First-principles data

compound, system, theory, remark, highest zone-center phonon [cm-1]
211 MAX phase vanadium aluminum carbide, "-1.5% biaxial strain parallel to (11-20), zero out-of-plane strain", MACE-MPA-0 (machine-learned potential), without LO-TO splitting, 545